When K4AuI2Cl (No. 65) is calculated with WC (remark: doubtful: it includes the strain energy of another functional's geometry), the energy relative to the P-1 ordering is 6.883 meV atom⁻¹.